First-principles data

Ir2LaCa3 (space group No. 12); DFT-r2SCAN; N(EF): 0.52 per eV per atom
ScY7 (space group No. 225); DFT-r2SCAN; N(EF): 1.30 per eV per atom
Ag6Mg5Ge (space group No. 71); DFT-r2SCAN; N(EF): 0.25 per eV per atom
V4Cu3YO12 (space group No. 12); r²SCAN+U; N(EF): 0.12 per eV per atom
PtRh5Mg2B2 (space group No. 127); DFT-r2SCAN; N(EF): 0.74 per eV per atom
Ga2CuNi3 (space group No. 164); DFT-r2SCAN; N(EF): 0.51 per eV per atom
ZnZr2N (space group No. 63); DFT-r2SCAN; N(EF): 0.48 per eV per atom
La4Co3C5 (space group C2/m); DFT-r2SCAN; N(EF): 0.49 per eV per atom
Ag4Pd3 (space group No. 12); DFT-r2SCAN; N(EF): 0.44 per eV per atom
AlPtPdBa (space group No. 160); DFT-r2SCAN; N(EF): 0.39 per eV per atom
BaCuSb3 (space group Cmcm); r²SCAN+rVV10; N(EF): 0.42 per eV per atom
PtNi8Ca3 (space group No. 166); DFT-r2SCAN; N(EF): 0.64 per eV per atom
ZnAu3Ag (space group No. 2); DFT-r2SCAN; N(EF): 0.26 per eV per atom
Mn2La3N5 (space group No. 71); DFT-r2SCAN; N(EF): 0.18 per eV per atom
Ta6C5 (space group No. 12); DFT-r2SCAN; N(EF): 0.30 per eV per atom
Al3RuZr2 (space group No. 194); DFT-r2SCAN; N(EF): 0.58 per eV per atom
La2Pt3Zn5 (space group Ibam); DFT-r2SCAN; N(EF): 0.43 per eV per atom
IrZrSr2O6 (space group No. 225); DFT-r2SCAN; N(EF): 0.30 per eV per atom
Au5PtSc6 (space group No. 71); DFT-r2SCAN; N(EF): 0.58 per eV per atom
SnCu2La5 (space group No. 140); DFT-r2SCAN; N(EF): 0.95 per eV per atom
Ga5Zn4Mg (space group No. 12); DFT-r2SCAN; N(EF): 0.24 per eV per atom
AgCoSe2 (space group C2/m); DFT-r2SCAN; N(EF): 0.046 per eV per atom
Sc2ZrSnC (space group P4/mmm); DFT-r2SCAN; N(EF): 0.52 per eV per atom
Pd2Mg4Sr (space group No. 136); DFT-r2SCAN; N(EF): 0.46 per eV per atom
Sr2Au3GaGe4 (space group P-4m2); DFT-r2SCAN; N(EF): 0.25 per eV per atom
AgNi12Mn3 (space group No. 123); DFT-r2SCAN; N(EF): 0.60 per eV per atom
Ir2NiSc3 (space group No. 123); DFT-r2SCAN; N(EF): 0.45 per eV per atom
RuNi15Fe4 (space group No. 123); DFT-r2SCAN; N(EF): 0.68 per eV per atom
Ga5Cu2Y (space group No. 71); DFT-r2SCAN; N(EF): 0.24 per eV per atom
Ca2Ni3PtGe4 (space group P-4m2); DFT-r2SCAN; N(EF): 0.43 per eV per atom
InAu4Ag3 (space group No. 139); DFT-r2SCAN; N(EF): 0.25 per eV per atom
GaCo8Y3 (space group No. 160); DFT-r2SCAN; N(EF): 0.92 per eV per atom